Calculations on a neutral Ir-on-Y antisite in Y2IrNi (P4/mmm) (32-atom cell) with HSE06 yield a density of states within about 0.4 eV of the Fermi level of 0.476 states/eV per atom.
With vdW-DF-cx, we obtain for SnGe5 (P21/m) a density of states within about 0.4 eV of the Fermi level of 0.068 states/eV per atom.
With LDA, we obtain for Hf$_2$TaN$_3$ (No. 12) a density of states within about 0.4 eV of the Fermi level of 0.317 states/eV per atom.
With HSE06, we obtain for a neutral Pt vacancy (next to 12 Pt) in CoPt$_4$ (No. 139) (supercell of 25 atoms) a density of states within about 0.4 eV of the Fermi level of 0.524 states/eV per atom, a spin polarisation near the Fermi level of -13.34 %, a net spin moment of the cell of 17.07 μB and a largest spin moment on one atom of 2.416 μB.
Calculations on Sb substituting for Zr in AlB2-type ZrB2 (P6/mmm) (1 in 8) with r2SCAN yield a density of states within about 0.4 eV of the Fermi level of 0.161 states/eV per atom.
With r2SCAN, we obtain for a neutral C vacancy in Hf2GaC (R-3m) (28-atom cell) a density of states within about 0.4 eV of the Fermi level of 0.341 states/eV per atom.
With mBEEF, we obtain for a Bi atom occupying an As lattice site (4-fold site) in La$_2$Pd$_4$As$_3$Te (No. 115) (doped with 8.33% bismuth) a density of states within about 0.4 eV of the Fermi level of 0.440 states/eV per atom.
With r2SCAN, we obtain for CrRhPtPd (No. 99) (-1.5% isotropic strain within the (100) plane) a density of states within about 0.4 eV of the Fermi level of 0.814 states/eV per atom, a largest spin moment on one atom of 2.719 μB, an energy relative to the unstrained cell of 9.113 meV/atom and a mean in-plane stress, positive in tension of -6.902 GPa.
Calculations on ordered NbS$_{0.75}$Se$_{1.25}$ (No. 156) with rev-vdW-DF2 yield a density of states within about 0.4 eV of the Fermi level of 0.739 states/eV per atom.
Calculations on a neutral C vacancy in Mn$_4$ZnGaC$_2$ (No. 187) (supercell of 32 atoms) with HSE06 yield a density of states within about 0.4 eV of the Fermi level of 0.274 states/eV per atom, a spin polarisation near the Fermi level of -13.89 %, a net spin moment of the cell of 46.98 μB and a largest spin moment on one atom of 3.368 μB.
Calculations on CrRh (No. 123) with PBEsol yield a density of states within about 0.4 eV of the Fermi level of 1.090 states/eV per atom.
Calculations on ZrFeNi4 (F-43m) with r2SCAN yield a density of states within about 0.4 eV of the Fermi level of 0.856 states/eV per atom, a spin polarisation near the Fermi level of -54.79 % and a largest spin moment on one atom of 3.239 μB.
With r2SCAN, we obtain for Ti$_4$PdPt$_3$ (No. 42) a density of states within about 0.4 eV of the Fermi level of 0.931 states/eV per atom and an energy of mixing from TiPt and TiPd in the Pmma structure of -8.155 meV/atom.
With r2SCAN, we obtain for a neutral C vacancy in Nb$_2$V$_2$CN$_3$ (No. 156) (supercell of 32 atoms) a density of states within about 0.4 eV of the Fermi level of 0.421 states/eV per atom.
With r²SCAN+rVV10, we obtain for a Mo atom occupying a vanadium lattice site (next to 4 Co, 6 Ga and 4 V) in V$_3$Co$_2$Ga$_2$ (No. 166) (substitution level 1/12) (remark: doubtful) a density of states within about 0.4 eV of the Fermi level of 0.586 states/eV per atom, a spin polarisation near the Fermi level of 22.82 %, a net spin moment of the cell of 9.809 μB and a largest spin moment on one atom of 1.264 μB.
Calculations on MgYCo$_2$Cu$_2$ (No. 44) with r²SCAN+SOC yield a density of states within about 0.4 eV of the Fermi level of 0.646 states/eV per atom, a largest spin moment on one atom of 1.350 μB and a largest orbital moment on one atom, in size of 0.067 μB.
With rSCAN, we obtain for PbGe$_{13}$ (No. 119) a density of states within about 0.4 eV of the Fermi level of 0.057 states/eV per atom.
With WC, we obtain for Ta$_2$VC$_3$ (No. 129) a density of states within about 0.4 eV of the Fermi level of 0.432 states/eV per atom.
With PBEsol, we obtain for Re substituting for Zr in ZrS (P4/nmm) (1 in 16) a density of states within about 0.4 eV of the Fermi level of 0.525 states/eV per atom.
With LDA, we obtain for Ir$_6$Cu$_3$MgZn$_2$ (No. 35) a density of states within about 0.4 eV of the Fermi level of 0.733 states/eV per atom.
With HISS, we obtain for a W atom occupying a Ta lattice site (site 2 of 3) in 4Ha-tantalum diselenide (substitution level 1/16) (remark: doubtful: the cells may differ in a second way, such as a distortion that only some of them made, so their differences needn't come from the stated change) a density of states within about 0.4 eV of the Fermi level of 0.459 states/eV per atom.
With LDA, we obtain for In4Al2N3As3 (P3m1) a density of states within about 0.4 eV of the Fermi level of 0.124 states/eV per atom.
With r2SCAN, we obtain for Ag$_2$GeTe$_3$ (No. 8) a density of states within about 0.4 eV of the Fermi level of 0.252 states/eV per atom.
With HSE06, we obtain for In$_5$AlN$_3$P$_3$ (No. 156) a density of states within about 0.4 eV of the Fermi level of 0.041 states/eV per atom.